DFT results

La2ZnTiO6 (space group P21/c) / r2SCAN+rVV10 / cell volume (20 atoms): 244.8 Å³